First-principles data

formula  symmetry  method  remark  result
rhombohedral KNbO3  R3m  r2SCAN  signs depend on the cell's orientation  piezoelectric matrix element e15 (stress-charge form) -5.29 C/m²; piezoelectric matrix element e22 (stress-charge form) 3.20 C/m²; piezoelectric matrix element e31 (stress-charge form) -2.39 C/m²; piezoelectric matrix element e33 (stress-charge form) -3.17 C/m²
KHC4O4Cl2  P1, no. 1  r2SCAN  signs depend on the cell's orientation  piezoelectric matrix element e21 (stress-charge form) 0.04 C/m²; piezoelectric matrix element e22 (stress-charge form) 0.03 C/m²; piezoelectric matrix element e23 (stress-charge form) 0.07 C/m²; piezoelectric matrix element e24 (stress-charge form) -0.01 C/m²; piezoelectric matrix element e25 (stress-charge form) -0.02 C/m²; piezoelectric matrix element e26 (stress-charge form) 0.03 C/m²
HfVSi2O7  C2  r2SCAN+U and HSE06  signs depend on the cell's orientation  piezoelectric matrix element e34 (stress-charge form) 0.14 C/m²; piezoelectric matrix element e36 (stress-charge form) -0.02 C/m²
BaS3O9  P2_1, no. 4  r2SCAN  signs depend on the cell's orientation  piezoelectric matrix element e34 (stress-charge form) 0.10 C/m²; piezoelectric matrix element e36 (stress-charge form) -0.05 C/m²